{"formula": "Gd3SiI3", "sg": "I4132, cubic", "xc": "r2SCAN+rVV10", "electrons per atom (filled shells, I 5p)": 5.2, "band centre from the Fermi level (filled shells, I 5p) [eV]": -5.01}
{"formula": "SnGaAsO6", "sg": "P-31c, trigonal", "xc": "r2SCAN", "computed band gap [eV]": 2.0}
{"formula": "C16H10Br2O3", "sg": "P-1", "xc": "r2SCAN+rVV10", "electron density of states mass [m_e]": 7.7, "effective density of conduction states at 300 K [per cm³]": 5.4e+20, "distance to the next conduction band [eV]": 0.05, "hole mass [m_e]": 17, "hole density of states mass [m_e]": 11, "effective density of valence states at 300 K [per cm³]": 9.1e+20}
{"formula": "PtPdGe", "sg": "P-62m, hexagonal", "xc": "r2SCAN", "remark": "metallic, and in good metals electrons carry most of the heat", "bulk over shear modulus": 4.14, "longitudinal sound speed [km/s]": 4.29, "transverse sound speed [km/s]": 1.83, "mean sound speed [km/s]": 2.07, "Debye temperature [K]": 248, "minimum lattice thermal conductivity [W/(m K)]": 0.72}
{"formula": "RuBaK2O4", "sg": "I-4m2, tetragonal", "xc": "HSE06", "computed band gap [eV]": 1.5}
{"formula": "Mg4Zn3Sb2O12", "sg": "C2/c", "xc": "r2SCAN", "volume [Å³ per atom]": 11}
{"formula": "RhPt2ZnO6", "sg": "Cmmm, orthorhombic", "xc": "r2SCAN", "width of hyperbolic range [eV]": 0.94, "mean interband ε2 from 800 to 2500 nm": 2.1}
{"formula": "C9H13NO4", "sg": "P21", "xc": "r2SCAN+rVV10", "mean Bader charge (C) [e]": 0.38, "mean Bader charge (H) [e]": 0.10, "mean Bader charge (O) [e]": -1.02, "mean Bader charge (N) [e]": -0.72}
{"formula": "Co8Nb3Mg", "sg": "P3m1, trigonal", "xc": "r2SCAN", "states at the Fermi level [per eV per atom]": 0.98}
{"formula": "Cr2SrCs3Cl9", "sg": "C2, monoclinic", "xc": "r2SCAN+U+rVV10", "volume [Å³ per atom]": 29}
{"formula": "TaBiSe4", "sg": "I41/a, tetragonal", "xc": "PBEsol", "electron effective mass [electron masses]": 0.44}
{"formula": "As2Se2S", "sg": "No. 12", "case": "samarium-for-arsenic substitution, Wyckoff position 4i (0.29, 0, 0.87), at the chemical potential limit that most favours the defect", "xc": "r2SCAN+rVV10 with HSE06 band edges", "remark": "further charges may be stable", "formation energy with Fermi level in mid gap [eV]": 0.66}
{"formula": "InBa3N", "sg": "P4/mbm, tetragonal", "xc": "r2SCAN", "magnetic moment [μB per atom]": 0.0}
{"formula": "ZnMnAsO", "sg": "P4mm", "case": "neutral As interstitial, 32-atom cell", "xc": "PBEsol+U", "remark": "doubtful", "density of states within about 0.4 eV of the Fermi level [states/eV per atom]": 0.283}
{"formula": "Zn2PtTi5", "sg": "I4/mmm, tetragonal", "xc": "r2SCAN", "permittivity at 633 nm (ε1)": -3.3, "permittivity at 633 nm (ε2)": 17}
{"formula": "Ir2La3Ge4", "sg": "C2/m, monoclinic", "xc": "r2SCAN", "resistivity times mean free path along worst axis [×10⁻¹⁶ Ω m²]": 42.2}